When Pd4FeCr in P4/mmm is calculated with DFT (r2SCAN), the states at the Fermi level per eV per atom of its element (Cr 3d) is 1.05, the states at the Fermi level per eV per atom of its element (Fe 3d) is 0.89 and the states at the Fermi level per eV per atom of its element (Pd 4d) is 0.45. We ran DFT (r2SCAN) on Sr2N2F in C2/c and found that its net magnetic moment is 0.0 μB/atom. When Ga3SeP2 in Immm is calculated with hybrid DFT (HSE06), the density of states within about 0.2 eV of the Fermi level is 0.148 states/eV per atom. We ran DFT (r2SCAN) on PtRhFeNb in Pmmm and found that its net magnetic moment is 0.5 μB/atom.